At the r2SCAN meta-GGA level, TiTaFeRu (F-43m) shows an enthalpy of formation of -0.38 eV per atom.
At the r²SCAN+rVV10 level, CrAsSe3 (Pnma) shows an enthalpy of formation of -0.49 eV per atom.
According to r2SCAN meta-GGA, SrNiZn2 (Cmcm) has a stiffness coefficient c44 of 16.7 GPa, a stiffness coefficient c55 of 34.7 GPa and a stiffness coefficient c66 of 20.8 GPa.
According to r²SCAN+rVV10, Mg4MnSe5 (Cm) has a conduction-band effective mass of 0.27 m_e.